First-principles data

r²SCAN predicts that YZr2Ga6 (space group P6/mmm) (remark: metallic, and in good metals electrons carry most of the heat) has a B/G of 1.46, a longitudinal wave velocity of 5.40 km s⁻¹, a transverse sound velocity of 3.23 km s⁻¹, a mean sound velocity vm of 3.57 km s⁻¹, a Debye characteristic temperature of 401 K and a minimum lattice thermal conductivity of 0.94 W/m·K.

r²SCAN+rVV10 gives rubidium lead trichloride (space group R3m) a volume of 35.7 Å³/atom.

HSE06 + spin-orbit coupling predicts that the interface of AlPSb (Sb fraction 0.375) with GaAs on a (001) GaAs substrate has a conduction band lineup (GaAs measured from AlP0.625Sb0.375) of 0.0447 eV, a valence band lineup (AlP0.625Sb0.375 measured from GaAs) of -0.0383 eV, a computed band gap of AlP0.625Sb0.375 of 1.30 eV and a computed band gap of GaAs of 1.30 eV.

r²SCAN+rVV10 gives ordered In0.5Al0.5Te (space group I-42d) a volume of 32.9 Å³/atom.

r²SCAN+rVV10 gives TiO2(100) (P42/mnm) grown on Te(10-10) an interface separation energy of 0.347 J m⁻², a shortest distance across the interface of 3.06 Å and an interface dipole Δ of 0.585 eV.

vdW-DF-cx predicts that Tl2SnF2Cl4 (space group C2/m) (-2% biaxial strain in the (001) plane) has a computed smallest direct gap of 3.234 eV.

r²SCAN predicts that amorphous Zr50N35Ta10Si5 (remark: a learned potential made the glass; this method failed its lab check) has a thermal conductivity (electron + phonon) at 600 K of 6.19 W/m·K.

r²SCAN+rVV10 predicts that Ni2Si(001) grown on RuSi(100) (remark: this method failed a lab check: work of separation) has an interface separation energy of 3.68 J m⁻².